DFT results

monoclinic B2F2HgO3 (Cm) was studied in r2SCAN+rVV10, where its net magnetic moment per formula unit equals 0.00 μB.